Computed values

| compound | symmetry | functional | electron effective mass perpendicular to the bc plane [mₑ] | m_e*[010] [mₑ] | electron effective mass along [001] [mₑ] |
|---|---|---|---|---|---|
| Sn2SrS3 | P2_1/c | r²SCAN+rVV10 | 0.16 | 0.80 | 1.3 |